Computed values

Formula	Symmetry	Method	Remark	Result
RbLi3Te2	C2/m	r²SCAN+rVV10 shifted to the HSE06 gap	-	refractive index at 589 nm nearly parallel to a* 2.25; refractive index along the b axis at 589 nm 2.26; refractive index (589 nm, 6° from c) 2.27
orthorhombic BiVO4(010) with a NiSi(001) overlayer	-	r²SCAN+rVV10 with HSE06 band edges	this method failed a lab check: a barrier's change between two metals on one substrate	Schottky barrier to the valence band 3.03 eV
Mg2In6Sn	C2/m	DFT-r2SCAN	-	density of states at the Fermi level with spin-orbit coupling 0.43 per eV per atom
La3Ga5ZrO14	P321	DFT-r2SCAN	signs depend on the cell's orientation	piezoelectric coefficient e11 -0.22 C m⁻²; piezoelectric coefficient e14 0.19 C m⁻²